First-principles data

Calculations on holes in ThFe4P12 (Im-3) with HSE06+SOC yield a Seebeck coefficient S at T = 300 K and doping concentration 1e+18 cm⁻³ of 325 μV K⁻¹, a Seebeck coefficient S at T = 300 K and doping concentration 1e+19 cm⁻³ of 145 μV K⁻¹ and a Seebeck coefficient S at T = 300 K and doping concentration 1e+20 cm⁻³ of 42 μV K⁻¹.